DFT-PBE predicts that tetragonal BaLa$_{3}$Sn$_{2}$ [P4/nmm] has a volume of the conventional unit cell (12 atoms) of 446.4 Å³.